Computed values

monoclinic hafnia, C on the O site adjacent to C on the O site by HSE06 (remark: C_O–C_O(+4) has rearranged away from the named sites; a level of C_O–C_O may be missing) => metastable (5+/4+) charge transition level above the VBM 0.75 eV, metastable (5+/4+) charge transition level below the CBM 4.94 eV, metastable (4+/3+) charge transition level above the VBM 2.91 eV, metastable (4+/3+) charge transition level below the CBM 2.78 eV
ordered Hf0.5Zr0.5O2 in Pc, Ta on the Hf site adjacent to La on the Zr site, ordered alloy structure by r²SCAN (remark: some electrons of La_Zr–Ta_Hf(-4) may be the host's own) => metastable (3-/4-) charge transition level above the VBM 4.40 eV
cubic scandia in Ia-3, H at an interstitial site adjacent to Al on the Sc site by r²SCAN => metastable (+/0) charge transition level above the VBM 4.53 eV
α-quartz silica, C on the O site adjacent to As on the Si site by r²SCAN (remark: As_Si–C_O can rearrange into a lower defect) => metastable (-/2-) charge transition level above the VBM 6.56 eV
monoclinic ZrO2 in P21/c, Sr on Zr's site next to Sr on Zr's site by r²SCAN (remark: the host may rearrange around Sr_Zr–Sr_Zr(-2)) => metastable (-/2-) charge transition level above the VBM 0.48 eV, metastable (2-/3-) charge transition level above the VBM 1.64 eV
2H-aluminum nitride, Li on the Al site adjacent to Ca on the Al site by HSE06 => metastable (0/-) charge transition level above the VBM 1.69 eV, metastable (0/-) charge transition level below the CBM 3.91 eV, metastable (-/2-) charge transition level above the VBM 1.63 eV, metastable (-/2-) charge transition level below the CBM 3.96 eV
zinc-blende CdTe in F-43m, P on Te's site next to a vacancy of Cd by r²SCAN (remark: the host may rearrange around P_Te–v_Cd(+1); P_Te–v_Cd can rearrange into a lower defect) => metastable (2+/+) charge transition level above the VBM 0.01 eV